Computed values

With HSE06, we obtain for rock-salt NaBr(110) in Fm-3m (top layer NaBr, then NaBr, from the bulk band edges) a surface ionization potential of 7.09 eV.
Calculations on the (001) surface of C14H10AgN5O3S2 in P2/c (ending in H over N, from the bulk band edges) with r2SCAN+rVV10 yield a surface ionization potential of 5.87 eV.
With r2SCAN+rVV10, we obtain for KOH·4H2O(11-1) in P21/c (top layer half a plane of O2H2, then 2 H, from the bulk band edges) a surface ionization potential of 6.33 eV.
With PBEsol, we obtain for Ca1 Cs2 F4(001) in I4/mmm (slab thickness = 14.7 Å) a surface ionization potential of 6.06 eV.
With r2SCAN, we obtain for Cu2 O3(0001) in R-3c (top layer Cu, then 3 O, from the bulk band edges) a surface ionization potential of 6.70 eV.
With HSE06, we obtain for the (001) surface of Ca2InNbO6 in P21/c (ending in 2 O over InNb, from the bulk band edges) a surface ionization potential of 7.31 eV.
With r2SCAN, we obtain for the (100) surface of tetragonal BaO2 in I4/mmm (20.8 Å film) a surface ionization potential of 3.62 eV.
With r2SCAN, we obtain for Ca1 Co1 H6 Na1(110) in F-43m (slab thickness = 4.9 Å) a surface ionization potential of 4.87 eV.
With r2SCAN+rVV10, we obtain for the (120) surface of As4Te4 in P21/c a surface ionization potential of 4.82 eV.
With r2SCAN, we obtain for the (101) surface of AgCu2TaS4 in P-42m (ending in half a plane of AgCu over S, from the bulk band edges) a surface ionization potential of 5.52 eV.
With HSE06, we obtain for Ba1 Mo1 O4(100) in I41/amd (top layer O, then BaMoO2, from the bulk band edges) a surface ionization potential of 8.44 eV.
Calculations on Ba2 Cr2 Cs1 F11(101) in I4/mmm (top layer half a plane of Cs, then 2 F, from the bulk band edges) with r2SCAN+U yield a surface ionization potential of 5.73 eV.
With r2SCAN, we obtain for fergusonite LuNbO4(010) (slab thickness = 16.2 Å) a surface ionization potential of 7.49 eV.
Calculations on Cl6 Po1 Rb2(101) in I4/m (slab thickness = 6.0 Å) with LDA yield a surface ionization potential of 7.04 eV.
With r2SCAN, we obtain for Ca4 Cd1 S5(11-20) in R3m a surface ionization potential of 5.23 eV.
Calculations on K2 P1 Rb1(110) in Fm-3m (slab thickness = 14.0 Å) with HSE06 yield a surface ionization potential of 2.67 eV.